Computed values

Na3CePa2Te6 (C2/m) by r2SCAN+rVV10 → net moment per formula unit 0.00 μB
TlGa3Al4I16 (P1) by r²SCAN → net moment per formula unit 0.00 μB
Ta2AlC (P-3m1) by r²SCAN → total spin moment 0.00 μB per formula unit
Zr2MnZn16 (R3m) by r²SCAN → total spin moment 0.00 μB/formula unit
CuBeSb (F-43m) by r²SCAN → net magnetic moment 0.00 μB/formula unit
FeCoPd (Imm2) by revTPSS (remark: another spin order may be lower) → total magnetic moment per formula unit 4.88 μB
LiGeBr3 (P6_3) by r2SCAN+rVV10 → magnetic moment per formula unit 0.00 μB
copper(II) metaborate (C2/c) by r2SCAN+U → total magnetic moment 0.00 μB/formula unit